Calculated properties

| compound | case | theory | remark | average lattice thermal conductivity at 300 K from the Boltzmann transport equation with r2SCAN+U [W/m·K] | lattice thermal conductivity along the least conductive direction at 300 K (BTE, r2SCAN+U) [W/m·K] | lattice thermal conductivity anisotropy κ_max/κ_min at 300 K (r2SCAN+U, BTE) |
|---|---|---|---|---|---|---|
| O'3-NaNiO2 | temperature: 300 | Boltzmann equation in r2SCAN+U | without scattering by spins | 17.05 | 8.30 | 3.57 |